According to rVV10, In2Te5(I) [Cc] has a cell volume (28 atoms) of 1008 Å³. According to r2SCAN meta-GGA, orthorhombic Mo2WGaCuO8 [Cmc21] has a unit cell volume (52 atoms) of 560.0 Å³ and a volume per atom of 10.77 Å³.